Calculated properties

Crystal, Space group, System, Theory, Remark, Result, observed
ZnBrF, "P21/c, monoclinic", -, hybrid DFT (HSE06), -, calculated VBM–CBM gap 5.07 eV, -
glassy Al22.2Si14.8O63, -, -, DFT (r2SCAN), a learned potential made the glass, εs 6.40, -
magnesium aluminate, "I-4, tetragonal", -, DFT (r2SCAN), -, electronic contribution to the dielectric constant from r2SCAN 2.62, MgAl2O4 (Fd-3m): electronic permittivity 3 (square of refractive index)
ScNb2Ru5B2, Cmmm, -, DFT (r2SCAN), -, mean atomic volume 13.4 Å^3/atom, -
yttrium monoxide, "Pmmn, orthorhombic", -, DFT (r2SCAN), -, conduction-band effective mass along c 2.2 m₀; electron m* (∥ a) 2.8 m₀; conduction-band effective mass along b 8.5 m₀, -
Cs3CaNp2O9, "P-3m1, trigonal", -, DFT (r2SCAN), -, E_form -2.68 eV/atom, -
Rb2K2PdO4, "C2/m, monoclinic", -, hybrid DFT (HSE06), -, calculated minimum direct band gap 1.49 eV, -
MgNi2O3, "P-3m1, trigonal", -, hybrid DFT (HSE06), -, calculated VBM–CBM gap 5.01 eV, -
rutile tin dioxide, "P42/mnm, tetragonal", "interstitial Hf (Hf_i) diffusion, net charge +4", hybrid DFT (HSE06), -, E_mig along [0 0 1] 1.25 eV, -
magnesium bromide, "R-3m, rhombohedral", -, r2SCAN+D3(BJ), without LO-TO splitting, highest phonon wavenumber at q = 0 (without LO–TO splitting) 304 1/cm, -
Ca3GaSn3, "C2/m, monoclinic", -, DFT (r2SCAN), -, EFG Vzz (Ga) 1.20 ×10²¹ V/m²; asymmetry parameter of the electric field gradient at Ga 0.15; unsigned quadrupole coupling constant (QCC) of Ga 4.95 MHz; highest ν_NQR(Ga) 2.49 MHz, -
NiTaO4, "I41md, tetragonal", at T = 300 K, r2SCAN+U, -, Λ_median of heat-carrying phonons 44 nm; median speed of heat-carrying phonons 2.7 km/s; median relaxation time of heat-carrying phonons 13 ps, -
LuMo5, "P4/mmm, tetragonal", under uniaxial strain of -0.5% in the [100] direction, DFT (r2SCAN), -, lowest zone-centre optic mode frequency (negative when imaginary) 67.34 1/cm, -
Ta4AlC3(0001) (P63/mmc)/ZrTe2(0001) (P-3m1) interface, -, -, r2SCAN+rVV10, -, ideal work of separation (W_sep) 1.56 J/m^2; shortest distance across the interface 2.77 angstrom; junction contact potential -0.0595 eV, -
CuP15(-111) surface, "P-1, triclinic", "P-terminated, with P, CuP, P, P and 6 P beneath, from the bulk band edges", hybrid DFT (HSE06), -, surface ionization potential (IP) 5.53 eV, -
I4/mmm In(001) on Ia-3 Lu2O3(100), -, -, r2SCAN+rVV10, -, shortest distance across the interface 2.16 angstrom; interface dipole Δ 2.28 eV, -
Mg2SeS, "P3m1, trigonal", -, DFT (r2SCAN), -, average Mg vibrational frequency ωav 252 1/cm; average Se vibrational frequency ωav 138 1/cm; average S vibrational frequency ωav 230 1/cm, -
TiS3, P21/m, orbitals: S Ti, r2SCAN+D4, -, E_exf per unit area 18.3 meV/Å^2; S s contribution to the monolayer valence band maximum 0.00 %; S p-orbital character of the VBM in the freestanding monolayer 71 %; Ti s contribution to the monolayer valence band maximum 0.00 %; Ti-d weight at the VBM (freestanding layer) 27 %; proportion of sulfur s states at the bottom of the conduction band of a free-standing single layer 1 %, -
Sr2AgN, "R3m, rhombohedral", -, r2SCAN+rVV10, -, electron occupation of the 4d subshell per silver atom 9.9; occupied Ag 4d band center relative to the valence band maximum -4.26 eV; electron occupation of the 2p subshell per nitrogen atom 4.8; occupied N 2p band center relative to the valence band maximum -0.92 eV, -
zinc-blende gallium arsenide, "F-43m, cubic", "interstitial Ti (Ti_i) diffusion, doubly positive, unpaired electrons: 2", hybrid DFT (HSE06), -, Em (3D) 1.40 eV, -
Ba2SrIn2As4, "C2/m, monoclinic", at T = 300 K, r2SCAN+rVV10, -, Λ_median of heat-carrying phonons 23 nm; median speed of heat-carrying phonons 1.8 km/s; median relaxation time of heat-carrying phonons 12 ps, -
AlVMoO7(410) surface, "Pnma, orthorhombic", "O-terminated, with O and 2 O beneath, from the bulk band edges", DFT (r2SCAN), -, CBM depth below vacuum 5.63 eV, -
AuInSn, "P42/mmc, tetragonal", -, DFT (r2SCAN), -, E_form -0.18 eV/atom, -
KAgCmTe3, "Cmcm, orthorhombic", -, r2SCAN+rVV10, -, mean atomic volume 32.4 Å^3/atom, -
Rb2MnZrSe4, Fddd, -, r2SCAN+rVV10, -, EFG Vzz (Rb) 2.28 ×10²¹ V/m²; asymmetry parameter of the electric field gradient at Rb 0.15; unsigned quadrupole coupling constant (QCC) of Rb 7.35 MHz; highest ν_NQR(Rb) 3.69 MHz; EFG Vzz (Mn) -3.11 ×10²¹ V/m²; asymmetry parameter of the electric field gradient at Mn 0.10, -
CdIn2SiO6, "R3, rhombohedral", (0001) plane strained biaxially by +1.5%, DFT (PBEsol), -, lowest zone-centre optic mode frequency (negative when imaginary) 93.91 1/cm; mean high-frequency relative permittivity 4.872; zero-frequency electronic refractive index (directional average) 2.207; birefringence (ne − no) -0.077, -
delafossite LaCuO2, "R-3m, rhombohedral", Co-for-Cu substitution (Co_Cu), DD-RSH-CAM, -, transition level ε(+1/0) measured from the VBM 2.42 eV; transition level ε(+1/0) measured down from the CBM 2.35 eV; transition level ε(0/-2) measured from the VBM 4.50 eV; transition level ε(0/-2) measured down from the CBM 0.27 eV; transition level ε(-2/-3) measured from the VBM 4.69 eV; transition level ε(-2/-3) measured down from the CBM 0.07 eV, -
Mg3CdO4, "R-3m, rhombohedral", -, rSCAN, doubtful, direction-averaged hole mass mh (harmonic mean) 0.997 m₀, -
BaCu2SnTe4, "P3121, trigonal", "temperature: 600, bands: hse06, carriers: electrons, doping: 19", phonons at Γ and the response to a field (r2SCAN+rVV10), -, DC dielectric constant specified in the AMSET settings 14.7; effective polar optical phonon energy ħω_po 14 meV, -
LuCo2Ge2, "I4/mmm, tetragonal", -, DFT (r2SCAN), -, net spin moment 0.00 Bohr magnetons per atom, -
C9H10BrNO, "Cc, monoclinic", -, r2SCAN+rVV10 shifted to the HSE06 gap, -, "energy at which direct absorption first reaches 1 per micrometre 4.11 eV; calculated absorption onset energy minus bandgap 0.01 eV; energy at which direct absorption first reaches 10 per micrometre 4.19 eV; absorption coefficient at 589 nm from direct transitions 0.00 per μm; ideal solar cell efficiency η (thickness L = 0.5 μm, direct absorption) 0.0 %", -
PtAg3, "Pm-3m, cubic", -, PBEsol+SOC, -, ⟨vF⟩ 7.168 10⁵ m/s, -